Crystal & Symmetry & Case & Functional & Seebeck coefficient with 10²¹ holes per cm³ at 600 K, with scattering in proportion to the density of states [μV/K] \\
\hline
Cs2MgHgBr6 & Fm-3m & temperature: 600, bands: hse06, doping: 21 & Boltzmann transport with scattering in proportion to the density of states (r²SCAN's bands fitted to HSE06's, with spin-orbit coupling) & 83 \\